First-principles data

DFT-r2SCAN run on ZrAs2O7 (P21/c) finished: unit cell volume (40 atoms) = 638.8 Å³, volume per atom = 15.97 Å³